Simulation summary

When CaGaBr (P4/nmm) is calculated with r²SCAN+rVV10, the volume is 25 Å³ per atom.